Calculated properties

crystal  space group  case  method  remark  result
AgScSe2  P-3m1  interstitial Se, in the growth that favours it most  r2SCAN with HSE06 band edges  -  energy of defect formation with the Fermi level at the gap centre 2.26 eV
hexagonal Y3CuSiS7  P63, no. 173  -  DFT-r2SCAN  signs depend on the cell's orientation  purely electronic Pockels coefficient r33 -0.55 pm/V; purely electronic Pockels coefficient r13 -0.02 pm/V; purely electronic Pockels coefficient r51 -0.02 pm/V; purely electronic Pockels coefficient r41 0.00 pm/V